With HSE, we obtain for Au migration by the interstitial mechanism in TiO2 (rutile, charge +3) (remark: The test that the top is a first-order saddle didn't settle; this method missed its lab check) an Em along [0 0 1] of 0.93 eV.
With HSE06 on a learned potential's paths, we obtain for La vacancy hopping in weberite-type La3TaO7 (Cmcm) (ion charge: 3, path: the easiest) a migration barrier Em of 1.71 eV.